First-principles data

SrNi2IrGa4 (R-3m) by r²SCAN → states at the Fermi level 0.44 per eV per atom
RbTlRhCl$_{6}$ (P312) by r2SCAN+rVV10 → volume 30.7 Å³/atom